Compound; Space group; Functional; Remark; Result
Rb3Ni2Cl8; C2; r2SCAN+U+rVV10; -; "energy above the ground-state hull 130 meV per atom; D(EF) 0.27 per eV per atom; γ_bare 8.3 mJ/(mol K²); density 2.94 g/cm^3"
alpha-europium(II) metaborate (EuB2O4); -; r²SCAN; -; "vib. entropy (50 K) 12.6 J/(mol K); vib. entropy (100 K) 39.9 J/(mol K); vib. entropy (200 K) 87.5 J/(mol K); vib. entropy (298 K) 126.0 J/(mol K); vib. entropy (600 K) 213.5 J/(mol K); vib. entropy (1000 K) 291.2 J/(mol K)"
thallium(I) arsenate (Tl3AsO4); P63; r²SCAN; -; "constant-volume heat capacity at 50 K 79.2 J/(mol K); constant-volume heat capacity at 100 K 112.8 J/(mol K); constant-volume heat capacity at 200 K 147.2 J/(mol K); constant-volume heat capacity at 298 K 165.6 J/(mol K); constant-volume heat capacity at 600 K 188.0 J/(mol K); constant-volume heat capacity at 1000 K 195.2 J/(mol K)"
nickel orthotitanate (Ni2TiO4); Fd-3m; r2SCAN, quasi-harmonic to first order, at constant pressure, with the electrons' part, if any; -; CP (r²SCAN, T = 300 K) 135.1 J/(mol K)
full-Heusler Fe2TiSi; -; r2SCAN, harmonic, at constant volume; -; r²SCAN-calculated harmonic lattice heat capacity Cv at 298 K 83.6 J/(mol K)
MgPtCuIn; F-43m; r²SCAN; -; "energy above the ground-state hull 63 meV per atom; cohesive energy of the solid 3.88 eV/atom; D(EF) 0.28 per eV per atom; γ_bare 2.60 mJ/(mol K²); density 10.18 g/cm^3; ΔEf with SOC -0.439 eV/atom"
cesium hexafluorozirconate (Cs2ZrF6); P-3m1; r²SCAN; -; "vib. entropy (50 K) 56.7 J/(mol K); vib. entropy (100 K) 134.1 J/(mol K); vib. entropy (200 K) 243.9 J/(mol K); vib. entropy (298 K) 319.5 J/(mol K); vib. entropy (600 K) 467.1 J/(mol K); vib. entropy (1000 K) 579.6 J/(mol K)"
titanium monosulfide (TiS); P-6m2; PBEsol+DMFT; -; electronic specific-heat coefficient γ 0.842 mJ/(mol K²)
Mn2Ir3Zn; P4/mmm; PBEsol+DMFT; not the ground state; electronic specific-heat coefficient γ 33.342 mJ/(mol K²)
Cu3Ag; P21/m; r²SCAN; -; "energy above the ground-state hull 93 meV per atom; cohesive energy of the solid 3.54 eV/atom; D(EF) 0.28 per eV per atom; γ_bare 2.68 mJ/(mol K²); density 9.56 g/cm^3"
Sr2SbH; P4/nmm; r2SCAN+rVV10; -; "vib. entropy (50 K) 20.4 J/(mol K); vib. entropy (100 K) 56.4 J/(mol K); vib. entropy (200 K) 103.6 J/(mol K); vib. entropy (298 K) 134.4 J/(mol K); vib. entropy (600 K) 195.2 J/(mol K); vib. entropy (1000 K) 243.6 J/(mol K)"
YCuO3; R-3c; PBEsol+DMFT; -; electronic specific-heat coefficient γ 4.095 mJ/(mol K²)
Ta4WMn; P4/mmm; r²SCAN; -; "energy above the ground-state hull 29 meV per atom; cohesive energy of the solid 7.23 eV/atom; D(EF) 0.66 per eV per atom; γ_bare 9.30 mJ/(mol K²); density 16.27 g/cm^3; ΔEf with SOC -0.064 eV/atom"
MgIrSn3; C2/m; r²SCAN; -; "energy above the ground-state hull 87 meV per atom; cohesive energy of the solid 3.91 eV/atom; D(EF) 0.32 per eV per atom; γ_bare 3.75 mJ/(mol K²); density 8.22 g/cm^3; ΔEf with SOC -0.182 eV/atom"
Li4Ir2GaSi; P-4m2; r²SCAN; -; "energy above the ground-state hull 26 meV per atom; cohesive energy of the solid 4.02 eV/atom; D(EF) 0.28 per eV per atom; γ_bare 5.20 mJ/(mol K²); density 8.40 g/cm^3; ΔEf with SOC -0.499 eV/atom"
LaNi5As2; Immm; r²SCAN; -; "energy above the ground-state hull 95 meV per atom; cohesive energy of the solid 4.61 eV/atom; D(EF) 0.77 per eV per atom; γ_bare 14.40 mJ/(mol K²); density 8.27 g/cm^3"